Calculated properties

| compound | symmetry | functional | bulk modulus [GPa] |
|---|---|---|---|
| Li2V2Mo3S10 | Cmcm | r2SCAN meta-GGA | 58 |